Calculated properties

I1 Ir1 Te1 (space group No. 12) | r2SCAN, averaged at 300 K | mean hole mass: 0.64 mₑ
As1 Cl3 P2 Si3 (space group No. 157) | r2SCAN+rVV10, averaged at 300 K | mean hole mass: 0.85 mₑ
Tl2PbHfS4 (space group C2/c) | r2SCAN+rVV10, averaged at 300 K | mean hole mass: 0.40 mₑ
HgXe3 (space group P63/mmc) | r2SCAN+D4, averaged at 300 K | mean hole mass: 5.68 mₑ
SbSI (space group Pnma) | a calculation of effective masses (r2SCAN on HSE06+D3's structure, without spin-orbit coupling) | mean hole mass: 0.79 mₑ | density-of-states mass of the electrons: 1.20 mₑ | electron mass in the lightest direction: 0.22 mₑ | electron mass in the heaviest direction: 1.80 mₑ | electrons' distance to the next band at their edge: 0.08 eV | density-of-states mass of the holes: 2.86 mₑ
tin disulfide (SnS$_2$) (space group No. 122) | r2SCAN+rVV10, averaged at 300 K | mean hole mass: 1.32 mₑ
Bi1 Li5 O5 (space group No. 12) | r2SCAN, averaged at 300 K | mean hole mass: 1.34 mₑ
LiMgCd3P3 (space group Cm) | r2SCAN, averaged at 300 K | mean hole mass: 0.34 mₑ
KGeP (space group P63mc) | r2SCAN+rVV10, averaged at 300 K | mean hole mass: 0.43 mₑ
Ag2 Ba1 Se2 (space group No. 164) | r2SCAN+rVV10, averaged at 300 K | mean hole mass: 0.64 mₑ
K2 Mg1 P2 Zn1 (space group No. 59) | a calculation of effective masses (r2SCAN on HSE06's structure, without spin-orbit coupling) | mean hole mass: 0.58 mₑ | density-of-states mass of the electrons: 0.21 mₑ | electron mass in the lightest direction: 0.21 mₑ | electron mass in the heaviest direction: 0.24 mₑ | electrons' distance to the next band at their edge: 0.57 eV | density-of-states mass of the holes: 1.10 mₑ
InGaTe2 (space group P63mc) | a calculation of effective masses (r2SCAN on HSE06+D3's structure, without spin-orbit coupling) | mean hole mass: 0.23 mₑ | density-of-states mass of the electrons: 0.57 mₑ | electron mass in the lightest direction: 0.25 mₑ | electron mass in the heaviest direction: 0.26 mₑ | electrons' distance to the next band at their edge: 0.86 eV | density-of-states mass of the holes: 0.43 mₑ
Ba1 Cu2 O2 (space group No. 12) | r2SCAN, averaged at 300 K | mean hole mass: 0.61 mₑ
Ag2 Br6 Te1 (space group No. 162) | r2SCAN+rVV10, averaged at 300 K | mean hole mass: 3.19 mₑ
double perovskite Sr$_2$AlSbO$_6$ | a calculation of effective masses (r2SCAN on HSE06's structure, without spin-orbit coupling) | mean hole mass: 1.71 mₑ | density-of-states mass of the electrons: 0.33 mₑ | electron mass in the lightest direction: 0.34 mₑ | electron mass in the heaviest direction: 0.34 mₑ | electrons' distance to the next band at their edge: 2.84 eV | density-of-states mass of the holes: 4.84 mₑ
As4 Ba3 In2 (space group No. 15) | r2SCAN+rVV10, averaged at 300 K | mean hole mass: 0.46 mₑ
chalcopyrite BeCN$_2$ | a calculation of effective masses (r2SCAN on HSE06's structure, without spin-orbit coupling) | mean hole mass: 0.72 mₑ | density-of-states mass of the electrons: 0.39 mₑ | electron mass in the lightest direction: 0.35 mₑ | electron mass in the heaviest direction: 0.49 mₑ | electrons' distance to the next band at their edge: 3.85 eV | density-of-states mass of the holes: 0.66 mₑ
cubic perovskite silver tantalate | r2SCAN+rVV10, averaged at 300 K | mean hole mass: 1.921 mₑ
ZrGeTe3Se (space group P21/m) | r2SCAN+rVV10, averaged at 300 K | mean hole mass: 0.42 mₑ
Li2 O7 Sr1 V2 (space group No. 139) | r2SCAN, averaged at 300 K | mean hole mass: 2.06 mₑ
Ra2ZnN2 (space group I4/mmm) | r2SCAN+rVV10, without spin-orbit coupling, averaged at 300 K | mean hole mass: 0.80 mₑ
YZnAsO (space group P4/nmm) | a calculation of effective masses (r2SCAN on HSE06's structure, without spin-orbit coupling) | mean hole mass: 0.41 mₑ | density-of-states mass of the electrons: 2.60 mₑ | electron mass in the lightest direction: 0.80 mₑ | electron mass in the heaviest direction: 0.93 mₑ | electrons' distance to the next band at their edge: 0.11 eV | density-of-states mass of the holes: 2.89 mₑ
LiLu2CuTe4 (space group P21/m) | r2SCAN+rVV10, averaged at 300 K | mean hole mass: 0.50 mₑ
cadmium metagermanate (CdGeO$_3$) (space group No. 163) | a calculation of effective masses (r2SCAN on HSE06's structure, without spin-orbit coupling) | mean hole mass: 3.25 mₑ | density-of-states mass of the electrons: 0.22 mₑ | electron mass in the lightest direction: 0.21 mₑ | electron mass in the heaviest direction: 0.24 mₑ | electrons' distance to the next band at their edge: 3.04 eV | density-of-states mass of the holes: 11.75 mₑ
Ba1 Be2 N2 (space group No. 140) | r2SCAN, averaged at 300 K | mean hole mass: 2.21 mₑ
Zr3I4Br2 (space group Cm) | r2SCAN, averaged at 300 K | mean hole mass: 0.66 mₑ
Ga1 O3 Sc1 (space group No. 185) | r2SCAN, averaged at 300 K | mean hole mass: 2.80 mₑ
Ba2 H6 Mg1 (space group No. 164) | r2SCAN, averaged at 300 K | mean hole mass: 1.05 mₑ
Ag1 Fe1 Se2 (space group No. 26) | r2SCAN, averaged at 300 K | mean hole mass: 0.94 mₑ
As7 Ga5 I2 Sn2 (space group No. 44) | r2SCAN+rVV10, averaged at 300 K | mean hole mass: 0.56 mₑ
Cs2CuPdI5 (space group Pmm2) | r2SCAN+rVV10, averaged at 300 K | mean hole mass: 1.76 mₑ
Ge1 Hg1 S4 Zn1 (space group No. 82) | r2SCAN, averaged at 300 K | mean hole mass: 1.00 mₑ